{"compound": "NiB4 (nickel boride)", "space_group": "R-3m", "system": "gallium on the boron site (7-fold site), 1-in-52 replacement", "method": "HSE", "substitution energy E_sub [eV]": 1.5}
{"compound": "intermetallic HfZrCo", "space_group": "Fmmm", "method": "r²SCAN+SOC", "Co orbital moment for magnetization along the a axis [Bohr magnetons]": 0.046}